Simulation summary

Compound, Symmetry, Method, Self-consistent PBE anisotropy field [T], Hardness parameter √(K/(μ_0M_s²)) in self-consistent PBE, Theoretical maximum energy product (self-consistent PBE) [kJ/m³], Magnetization μ_0M (PBE) [T]
tetragonal Al1 Fe2 Ir2, I4/mmm, PBE, 20.2, 2.89, 291, 1.21